[optB88-vdW] YZrCu2Al2 (space group #187): volume of the unit cell = 110.7 Å³, number of formula units Z = 1, volume per atom = 18.46 Å³